Simulation summary

Ca2Ni3PdAs4 (calcium nickel palladium arsenide) (P-4m2, no. 115) / DFT-r2SCAN / mean Bader basin volume (Ca): 13.1 Å³ / mean Bader basin volume (Ni): 13.9 Å³ / mean Bader basin volume (Pd): 18.8 Å³ / mean Bader basin volume (As): 20.4 Å³
C24H20N6O2 (P-1, no. 2) / r2SCAN+rVV10 / mean Bader basin volume (C): 9.6 Å³ / mean Bader basin volume (H): 5.3 Å³ / mean Bader basin volume (O): 16.5 Å³ / mean Bader basin volume (N): 15.7 Å³
La-Co-Al compound LaCoAl3 (Pnma, no. 62) / DFT-r2SCAN / mean Bader basin volume (La): 23.2 Å³ / mean Bader basin volume (Co): 27.6 Å³ / mean Bader basin volume (Al): 14.0 Å³
Ba5RhAu2O (barium rhodium gold oxide) (Cmc21, no. 36) / DFT-r2SCAN / mean Bader basin volume (Ba): 31.8 Å³ / mean Bader basin volume (Rh): 38.5 Å³ / mean Bader basin volume (Au): 45.5 Å³ / mean Bader basin volume (O): 18.5 Å³